1. Ni$_4$Pt$_2$Mn$_2$Fe (#71): HSE (remark: not the ground state; doubtful: it relaxed to a cell whose proportions differ from the given one's by over 8%) cell volume 241.2 Å³, number of atoms in the cell 18
2. InZnAsS (#160): r²SCAN+rVV10 cell volume (hexagonal axes, 12 atoms) 287.9 Å³
3. zinc blende GaSb (#216): PET-MAD-S 1.6 (machine-learned potential) cell volume 231.3 Å³, number of atoms in the cell 8
4. RhMnAs$_2$ (#164): r²SCAN cell volume (Z = 1) 68.24 Å³